Computed values

When MgNb₄VO₁₂ [P1] is calculated with r²SCAN+U, the mean net atomic charge of Mg from Bader analysis is 1.76 e, the mean net atomic charge of Nb from Bader analysis is 2.85 e, the mean net atomic charge of V from Bader analysis is 1.65 e and the mean net atomic charge of O from Bader analysis is -1.23 e.
We ran r2SCAN on Sr₂CaPd₂Pt₇ [R3̄m] and found that its mean net atomic charge of Sr from Bader analysis is 1.38 e, its mean net atomic charge of Ca from Bader analysis is 1.50 e, its mean net atomic charge of Pd from Bader analysis is -0.19 e and its mean net atomic charge of Pt from Bader analysis is -0.55 e.
When Y₅Ni₂Zn [I4/mcm] is calculated with r2SCAN, the mean net atomic charge of Y from Bader analysis is 1.26 e, the mean net atomic charge of Ni from Bader analysis is -2.06 e and the mean net atomic charge of Zn from Bader analysis is -2.12 e.
We ran r²SCAN+rVV10 on AgSn₂GeAs₄ [I4̄2m] and found that its mean net atomic charge of Ag from Bader analysis is 0.10 e, its mean net atomic charge of Sn from Bader analysis is 0.73 e, its mean net atomic charge of Ge from Bader analysis is 0.50 e and its mean net atomic charge of As from Bader analysis is -0.52 e.
We ran r²SCAN+rVV10 on Sr₃Sc₂ZrAs₆ [C2/m] and found that its mean net atomic charge of Sr from Bader analysis is 1.39 e, its mean net atomic charge of Sc from Bader analysis is 1.68 e, its mean net atomic charge of Zr from Bader analysis is 1.82 e and its mean net atomic charge of As from Bader analysis is -1.56 e.
When Pd₃AuSn [Cmcm] is calculated with r2SCAN, the mean net atomic charge of Pd from Bader analysis is -0.17 e, the mean net atomic charge of Au from Bader analysis is -0.34 e and the mean net atomic charge of Sn from Bader analysis is 0.86 e.
We ran r2SCAN on Y₄AgSe₂S [P2/m] and found that its mean net atomic charge of Ag from Bader analysis is -1.96 e, its mean net atomic charge of Y from Bader analysis is 1.71 e, its mean net atomic charge of Se from Bader analysis is -1.60 e and its mean net atomic charge of S from Bader analysis is -1.69 e.
We ran r²SCAN+rVV10 on C₆H₁₀ClNO [C2/c] and found that its mean net atomic charge of C from Bader analysis is 0.34 e, its mean net atomic charge of H from Bader analysis is 0.08 e, its mean net atomic charge of O from Bader analysis is -1.25 e, its mean net atomic charge of N from Bader analysis is -1.34 e and its mean net atomic charge of Cl from Bader analysis is -0.30 e.
We ran r2SCAN on Ag₆AuGa [P4/mmm] and found that its mean net atomic charge of Ag from Bader analysis is 0.02 e, its mean net atomic charge of Au from Bader analysis is -0.38 e and its mean net atomic charge of Ga from Bader analysis is 0.27 e.
When NiRh₂Sn₄ [R3̄m] is calculated with r2SCAN, the mean net atomic charge of Ni from Bader analysis is -0.32 e, the mean net atomic charge of Rh from Bader analysis is -0.86 e and the mean net atomic charge of Sn from Bader analysis is 0.51 e.
We ran r2SCAN on Y₆MgAg₅ [Immm] and found that its mean net atomic charge of Y from Bader analysis is 1.50 e, its mean net atomic charge of Mg from Bader analysis is 0.07 e and its mean net atomic charge of Ag from Bader analysis is -1.82 e.
When VMn₂Ni₉ [P4/mmm] is calculated with r2SCAN, the mean net atomic charge of V from Bader analysis is 1.16 e, the mean net atomic charge of Mn from Bader analysis is 0.69 e and the mean net atomic charge of Ni from Bader analysis is -0.28 e.